Computed values

| Compound | Symmetry | System | Method | Remark | Result | experiment |
|---|---|---|---|---|---|---|
| ordered AgInTe0.5Se1.5 | C2, monoclinic | - | r2SCAN+rVV10 | - | G-modulus 12.6 GPa; Young's modulus of elasticity 35.0 GPa; Poisson's ratio 0.39; ρ 5.80 g cm⁻³; bulk modulus −V(∂P/∂V) 50.8 GPa; elastic anisotropy (universal index) 1.1 | - |
| chalcopyrite AgAlSe2 | - | - | r2SCAN | - | ΔH_f -0.74 eV/atom | - |
| CaZrO3 (calcium zirconium oxide) | R3c, rhombohedral | - | HSE06+BSE | - | binding energy E_b of the lowest-energy direct exciton 0.758 eV; lowest dipole-allowed exciton energy 5.489 eV; refractive index at 589 nm including excitonic effects 2.142 | CaZrO3 (orthorhombic perovskite, Pnma): refractive index 2.05 (at 589 nm, least principal value) |
| Ag-Au-Zn compound Ag2Au3Zn6 | Cmmm, orthorhombic | - | r2SCAN | - | Ag 4d projected DOS at the Fermi level (states/eV per Ag atom) 0.038; Au 5d projected DOS at the Fermi level (states/eV per Au atom) 0.066; Zn 3d projected DOS at the Fermi level (states/eV per Zn atom) 0.004 | - |
| CrB-type YSi | - | -3% axial strain in the [010] direction | optPBE-vdW | - | atomic volume 21.4 A^3/atom | - |
| Pr2Pt3Si5 (praseodymium platinum silicide) | Ibam, orthorhombic | - | r2SCAN | - | compression modulus 147 GPa | - |
| K2CdSiS4 | I-42m | - | HSE06 | without LO-TO splitting | highest phonon wavenumber at q = 0 (without LO–TO splitting) 508 cm⁻¹ | - |
| Sc-Ni-Pt compound ScNi4Pt | F-43m, cubic | - | r2SCAN | - | log-log slope of magnetic moment versus volume 1.31; bulk modulus −V(∂P/∂V) 193 GPa | - |
| Mg2ZnO3 (magnesium zinc oxide) | Immm, orthorhombic | +1.6% strain along the [001] axis, no transverse cell relaxation | PBEsol | - | strain energy per atom 1.928 meV atom⁻¹; uniaxial tensile stress (negative in compression) 4.822 GPa | - |
| LiSrY2(BO3)3 | P321, trigonal | - | r2SCAN | - | average volume of lithium atoms by Bader partitioning 2.8 Å3; average volume of strontium atoms by Bader partitioning 16.4 Å3; average volume of yttrium atoms by Bader partitioning 12.2 Å3; average volume of boron atoms by Bader partitioning 1.7 Å3; average volume of oxygen atoms by Bader partitioning 15.5 Å3 | - |
| Pt-Au-Zn compound PtAu2Zn3 | P4/mmm, tetragonal | - | r2SCAN | - | Fermi-level DOS including spin-orbit effects 0.31 per eV per atom | - |
| K6FeBr8 (potassium iron bromide) | I4/mmm, tetragonal | - | r2SCAN+U+rVV10 | - | n(K 3p) per atom summed over filled states 6.0; DOS-weighted average of E − E_VBM over occupied K 3p states -12.30 eV; n(Fe 3d) per atom summed over filled states 6.2; DOS-weighted average of E − E_VBM over occupied Fe 3d states -3.47 eV; n(Br 4p) per atom summed over filled states 5.7; DOS-weighted average of E − E_VBM over occupied Br 4p states -1.47 eV | - |
| Sr-Cu-Zn compound Sr2CuZn2 | C2/m, monoclinic | - | r2SCAN | metallic, and in good metals electrons carry most of the heat | bulk modulus divided by modulus of rigidity 2.39; longitudinal wave velocity 3.38 km s⁻¹; transverse sound velocity 1.75 km s⁻¹; average sound speed v_avg 1.96 km s⁻¹; Θ_D 196 K; glass limit of κ_lat 0.43 W/m-K | - |
| KSbSe2 | P-1, triclinic | - | r2SCAN+rVV10 | - | elastic constant C11 40.5 GPa; elastic constant C12 9.5 GPa; elastic constant C13 7.3 GPa; elastic constant C22 37.5 GPa; elastic constant C23 9.8 GPa; elastic constant C33 60.3 GPa | - |
| C14H9ClN2 | P2_1, monoclinic | - | HSE06 | - | calculated E_g^dir 3.36 eV; calculated band gap with SOC 3.27 eV | - |
| Na2PdSe2 | Cmc21 | holes | HSE06 with spin–orbit coupling | - | Seebeck coefficient at 900 K and a carrier concentration of 1e+18 cm⁻³ 726 uV/K; Seebeck coefficient at 900 K and a carrier concentration of 1e+19 cm⁻³ 529 uV/K; Seebeck coefficient at 900 K and a carrier concentration of 1e+20 cm⁻³ 333 uV/K; Seebeck coefficient at 900 K and a carrier concentration of 1e+21 cm⁻³ 156 uV/K | - |
| β-AgVO3 | Cm | Cl on O's site, site 2a at 0.43 0 0.85, in equilibrium with the phases into which the crystal would decompose | r2SCAN with HSE06 band edges | further charges may be stable | charge-state 0 formation energy (E_F at the VB maximum) 1.24 eV; charge-state -1 formation energy (E_F at the VB maximum) 5.02 eV | - |
| CuAuS4 (copper gold sulfide) | P2/c, monoclinic | - | r2SCAN | - | ΔH_f -0.10 eV/atom | - |
| Ag3GaI4 (silver gallium iodide) | P6_3/mmc, hexagonal | - | r2SCAN+rVV10 | - | ΔH_f -0.23 eV/atom | - |
| ordered AlTe0.5S0.5 | P4/mmm, tetragonal | - | WC | - | atomic volume 21.4 A^3/atom | - |
| Ta-Os compound Ta2Os | P-3m1, trigonal | - | SevenNet-l3i5 (machine-learned potential) | - | elastic modulus C44 38.30 GPa; Poisson's ratio from the Hill-averaged bulk and shear moduli 0.414; longitudinal sound speed in the polycrystalline material 4.181 km s⁻¹; transverse sound velocity v_t of the polycrystalline aggregate 1.605 km s⁻¹; Debye temperature from elastic constants 211.2 K | - |
| KNa2CuF6 | P21/c | - | HSE06 | - | calculated E_gap 4.18 eV | - |
| SnZnS2 (tin zinc sulfide) | - | free-standing 2D crystal, bilayer, 0° twist, S atop S | r2SCAN | - | average DOS within approximately ±0.2 eV of the Fermi level 0.233 states/eV per atom | - |
| CsCl-type PdAl | - | - | r2SCAN | - | elastic constant C11 213 GPa; elastic constant C12 151 GPa; elastic constant C44 93.0 GPa | - |